iron nickel boride (FeNiB2) [Amm2] was studied in PW91 (remark: other calculations of this phase find no net moment), where its total magnetic moment per formula unit equals 1.00 μB.
Within DFT (r2SCAN), LiTaW3Te2S6 [P6_3/mmc] is found to have a total magnetic moment per formula unit of 0.00 μB.